Simulation summary

When TaWMo₂P₄ in Amm2, orthorhombic is calculated with r2SCAN, the volume of the conventional unit cell is 236.1 Å³ and the number of formula units Z is 2.
When Ca₂RhGa₁₂ in P4/mmm, tetragonal is calculated with r2SCAN, the volume of the conventional unit cell (Z = 1) is 286.8 Å³.
We ran HSE06+D3 on Zn2SnGeP4 in I-4 and found that its volume of the conventional unit cell is 329.9 Å³ and its number of formula units Z is 2.
We ran PBEsol on Sr₂Ag₂ZrSe₄S in Cm, monoclinic and found that its volume of the conventional unit cell (20 atoms) is 479.5 Å³ and its volume per atom is 23.98 Å³.
When Rb₁₃Fe₁₇O₃₂ in I4̄, tetragonal is calculated with r²SCAN+U, the volume of the conventional unit cell (Z = 2) is 2081 Å³.
When Pt₃S₂Se₄ in C2/m, monoclinic is calculated with PBE+D3(BJ), the volume of the conventional unit cell is 343.2 Å³, the number of formula units Z is 2 and the volume per atom is 19.07 Å³.
We ran r²SCAN+rVV10 on RbI₃O₈ in P4̄, tetragonal and found that its volume of the conventional unit cell (24 atoms) is 405.8 Å³.
When Zn₂HgS₂Te in P3m1, trigonal is calculated with r2SCAN, the volume of the conventional unit cell is 146.1 Å³ and the number of formula units Z is 1.
When KNbS₂ in P6₃/mmc, hexagonal is calculated with PET-OMAD-S (machine-learned potential), the volume of the conventional unit cell (Z = 2) is 156.2 Å³.
We ran MACE-MPA-0 (machine-learned potential) on Li₂Ba₇Pb₂P₁₂O₄₀ in P1̄, triclinic and found that its volume of the conventional unit cell is 958.3 Å³, its number of formula units Z is 1 and its volume per atom is 15.21 Å³.
When CaO (quicklime) in P4/mmm, tetragonal is calculated with r2SCAN, the volume of the conventional unit cell (34 atoms) is 498.1 Å³ and the volume per atom is 14.65 Å³.
When Ca₂Au₃Si in R3̄m, rhombohedral is calculated with HSE06, the volume of the conventional unit cell (hexagonal axes, Z = 3) is 365.3 Å³.